DFT results

Ra2EuTeO6 (Fm-3m) by r2SCAN meta-GGA → net magnetization 0.50 T, spin polarization at E_F 88 %
lithium hexafluorohafnate (P-31m), aluminum atom occupying a hafnium lattice site by r2SCAN with HSE06 band edges (remark: further charges may be stable) → unpaired-electron count n_unp at a net charge of 0 1, unpaired-electron count n_unp at a net charge of -1 0.00